We ran r2SCAN meta-GGA on Rh$_{5}$Zn$_{2}$Sn in I4/mmm and found that its unscreened plasma frequency is 3.65 eV, its root mean square (RMS) electron velocity on the Fermi surface is 3.83 ×10⁵ m/s, its ρ·λ is 15.2 ×10⁻¹⁶ Ω m², its min. plasma freq. is 3.30 eV, its ω$_{p}$,max is 3.81 eV and its ρ$_{0λ}$ along the best axis is 14.8 ×10⁻¹⁶ Ω m².